First-principles data

r2SCAN with HSE06 band edges predicts that Pb on Bi's site in gamma-BiB3O6 in P21/c has a PL FWHM (300 K, electron capture, initial charge 0) of 0.58 eV. r2SCAN with HSE06 band edges gives a N_Ga center in chalcopyrite GaAlN2 (remark: further charges may be stable) a free-to-bound emission linewidth at 300 K (hole capture in charge state 0) of 0.64 eV. r2SCAN with HSE06 band edges gives interstitial O in wolframite-type MgWO4 in P2/c a free-to-bound emission linewidth at 300 K (hole capture in charge state -2) of 0.72 eV. r2SCAN with HSE06 band edges gives a Vac_N center in Ca4SiN4 in P2_1/c (at (0.4, 0.53, 0.6) on a 4e lattice site) (remark: further charges may be stable) a PL FWHM (300 K, electron capture, initial charge +2) of 0.41 eV. r2SCAN with HSE06 band edges gives a F_S center in Ag2Ga2Se3S in C2 a free-to-bound emission linewidth at 300 K (hole capture in charge state -1) of 0.30 eV. r2SCAN with HSE06 band edges gives a Cu_Li center in Li2CN2 (lithium carbodiimide) in I4/mmm a PL FWHM (300 K, electron capture, initial charge +1) of 0.67 eV. r2SCAN with HSE06 band edges gives a Vac_Ba center in double perovskite Ba2YSbO6 (remark: further charges may be stable) a PL FWHM (300 K, electron capture, initial charge -1) of 0.61 eV. r2SCAN with HSE06 band edges predicts that an Ag_Al center in wurtzite aluminum nitride in P6_3mc has a PL FWHM (300 K, electron capture, initial charge -1) of 0.54 eV. DFT-HSE06 predicts that a Vac_Zn center in Zn4SeS3 in P-43m (remark: further charges may be stable) has a PL FWHM (300 K, electron capture, initial charge -1) of 0.34 eV. r2SCAN with HSE06 band edges gives a N_O center in Nd(SO4)(OH) (neodymium hydroxide sulfate) in P2_1/c (at (0.2, 0.07, 0.95) on a 4e lattice site) a PL FWHM (300 K, electron capture, initial charge 0) of 0.84 eV. r2SCAN with HSE06 band edges gives a H_i center in ErMoO4F in P2_1/c a free-to-bound emission linewidth at 300 K (hole capture in charge state 0) of 0.79 eV. r2SCAN with HSE06 band edges gives Al vacancy in Al3BC3 in P63cm (site 6c at 0.35 0 0.89) (remark: further charges may be stable) a PL FWHM (300 K, electron capture, initial charge -1) of 0.41 eV. r2SCAN with HSE06 band edges gives Si on V's site in Ba2VN3 in Cmce (remark: further charges may be stable) a PL FWHM (300 K, electron capture, initial charge 0) of 0.43 eV. r2SCAN with HSE06 band edges gives a Ti_i center in Ti3O3N2 in Cmcm (remark: further charges may be stable) a free-to-bound emission linewidth at 300 K (hole capture in charge state +3) of 0.53 eV. r2SCAN with HSE06 band edges predicts that a Vac_S center in cadmium zinc sulfide CdZnS2 in Pna2_1 (crystallographic site 4a located at 0.1, 0.14, 0.61) (remark: further charges may be stable) has a PL FWHM (300 K, electron capture, initial charge +1) of 0.53 eV. r2SCAN with HSE06 band edges predicts that Sc on Ba's site in Ba2ScO3F in I4mm (site 2a at 0 0 0.28) has a free-to-bound emission linewidth at 300 K (hole capture in charge state 0) of 0.62 eV.